First-principles data

tetragonal Y2InSn2 (space group #127) / DFT-r2SCAN / permittivity at 633 nm (ε1): 0.36 / permittivity at 633 nm (ε2): 20
GeO2 (space group R32) / DFT-r2SCAN / electrons per atom (filled shells, Ge 4s): 0.5 / band centre from the valence band top (filled shells, Ge 4s): -7.42 eV / electrons per atom (filled shells, Ge 4p): 0.9 / band centre from the valence band top (filled shells, Ge 4p): -3.88 eV / electrons per atom (filled shells, O 2p): 5.0 / band centre from the valence band top (filled shells, O 2p): -2.02 eV